{"compound": "tetragonal LiAg₂AsS₄", "space_group": "I4̄2m", "method": "r2SCAN", "E above hull [meV/atom]": 16, "cohesive energy [eV atom⁻¹]": 3.15, "crystallographic density D_x [g cm⁻³]": 3.97}
{"compound": "Ni7Zn6Ge2", "space_group": "Fd-3m", "method": "r2SCAN", "reflectance at 450 nm [%]": 38, "reflectance at 550 nm [%]": 49, "reflectance at 633 nm [%]": 58, "reflectance at 650 nm [%]": 59}